Tl5Ce3(111) slab (space group #63), top layer Tl, then Tl and Ce by DFT-r2SCAN -> local magnetic moment of the topmost Ce atoms 1.16 μB
AlZnCa3 (space group #63) by DFT-r2SCAN -> zinc electric field gradient (V_zz) -0.35 ×10²¹ V/m², Zn-site field-gradient asymmetry parameter 0.10, magnitude of the Zn quadrupole coupling constant 1.03 MHz, position of the highest-frequency peak in the zinc NQR spectrum 0.308 MHz, aluminum electric field gradient (V_zz) 0.23 ×10²¹ V/m², Al-site field-gradient asymmetry parameter 0.22